Within DFT (r2SCAN), neutral Va_Hf in Ba2Hf7O16 (R-3) (Wyckoff site 18f, x = 0.0, y = 0.37, z = 0.88, Hf-rich chemical potential) is found to have a variation of the total magnetic moment of 0.0 Bohr magnetons.
Within r2SCAN+U, neutral Va_F in rutile NiF2 (P42/mnm) (F-rich conditions) is found to have a variation of the total magnetic moment of 1 Bohr magnetons.